Calculated properties

## HgSi2O5 (P-1, No. 2)
r2SCAN0 results
heat of formation: -2.4 eV atom⁻¹

## CuNbO3F (P-1)
r2SCAN+U results
mass density: 4.95 g/cm³
energy relative to the most stable decomposition products: 13 meV/atom

## fluorite CaF2, O–F complex (O_F–F_i)
HSE06 results
spin magnetic moment in the -1 charge state: 1 μ_B

## MgGe3Te4 (R3m, No. 160), temperature: 300
derived from AMSET without the carriers' screening of phonons (r2SCAN's bands fitted to HSE06's, with spin-orbit coupling), and from the phonons' Boltzmann equation (r2SCAN+rVV10) results
dimensionless figure of merit at 600 K, optimized over hole concentration, with the phonon thermal conductivity scaled from 300 K: 0.86

## CaCu5 (R32, No. 155)
r2SCAN results
hyperbolic bandwidth: 0.00 eV
mean interband ε″ (800–2500 nm): 44

## Sc2S3 (C2/c, No. 15)
r2SCAN+SOC results
undoped electrical conductivity over relaxation time along the best-conducting direction at 900 K: 0.0026 ×10¹⁸ per Ω m s
intrinsic conductivity per relaxation time σ/τ at 600 K along the second most conductive axis: 1e-05 ×10¹⁸ per Ω m s
intrinsic conductivity per relaxation time σ/τ at 900 K along the second most conductive axis: 0.0017 ×10¹⁸ per Ω m s
smallest principal value of intrinsic σ/τ at 900 K: 0.0015 ×10¹⁸ per Ω m s

## TiB (I41/amd)
r2SCAN results
electronic density of states near the Fermi level (within about 0.2 eV): 0.475 states/eV per atom
arithmetic mean of the Voigt and Reuss shear moduli: 202.0 GPa
isotropic Young's modulus in the Voigt–Reuss–Hill (VRH) scheme: 462.3 GPa
C11: 475.2 GPa
C12: 90.63 GPa
C13: 91.82 GPa
measured: TiB (phase not stated): Young's modulus 371 GPa (reinforcing phase in titanium alloy)

## CaSnSe2 (R-3m)
r2SCAN+SOC results
valence-band spin splitting: 0.00 meV
spin-splitting coefficient α_VB: 0.00 eV Å
spin splitting Δ_CB: 0.00 meV
spin-splitting parameter α of the conduction band: 0.00 eV Å